First-principles data

When CaFe3N3 (space group P2_1/m) is calculated with r²SCAN, the net magnetic moment is 0.00 μB/atom.
We ran r²SCAN on As2CoEu (space group Cmcm) and found that its net magnetic moment is 0.00 μB/atom.
When B2CsNb6O11 (space group P-3m1) is calculated with r²SCAN, the net magnetic moment is 0.00 μB/atom.
We ran r²SCAN on CuGeF6 (space group P21/c) and found that its net magnetic moment is 0.12 μB/atom.
When Au2Pd7Y3 (space group Cmmm) is calculated with r²SCAN, the net magnetic moment is 0.00 μB/atom.
We ran SCAN0 on BaFeLuO6Sr (space group F-43m) and found that its net magnetic moment is 0.30 μB/atom.
When Pd3RhV2 (space group Pmm2) is calculated with r²SCAN, the net magnetic moment is 0.00 μB/atom.
When YZrS3 (space group Pnma) is calculated with r²SCAN, the net magnetic moment is 0.00 μB/atom.
When Br6RbSnV (space group P312) is calculated with r²SCAN+U+rVV10, the net magnetic moment is 0.00 μB/atom.
We ran r²SCAN on CuO3P (space group P2_12_12_1) and found that its net magnetic moment is 0.00 μB/atom.
We ran r²SCAN+U on B2GeO6V (space group R-3) and found that its net magnetic moment is 0.00 μB/atom.
We ran r²SCAN+rVV10 on Bi3LaO6 (space group Cm) and found that its net magnetic moment is 0.00 μB/atom.
We ran r²SCAN on CuRhZn2 (space group Fm-3m) and found that its net magnetic moment is 0.00 μB/atom.
We ran r²SCAN+rVV10 on Fr2KSb (space group P4/nmm) and found that its net magnetic moment is 0.00 μB/atom.
We ran r²SCAN+rVV10 on NbS4Se2Ta2 (space group Cm) and found that its net magnetic moment is 0.00 μB/atom.
When CoRbRhS3 (space group P2_1/m) is calculated with r²SCAN, the net magnetic moment is 0.00 μB/atom.